Crystal  Space group  Method  Pugh's ductility index (B/G)  vl [km/s]  Shear-wave speed cs [km/s]  Average sound velocity [km/s]  ΘD [K]  Amorphous limit of the lattice thermal conductivity [W/m-K]
F4 Sn1 Zn1  No. 1  r2SCAN meta-GGA  1.61  3.07  1.79  1.98  242  0.62